- Na4Cu3FeO8 [#166]: r2SCAN+U total spin moment 0.00 μB/formula unit
- Bi4MnFe3O12 [#1]: r²SCAN total spin moment 1.0 μB/formula unit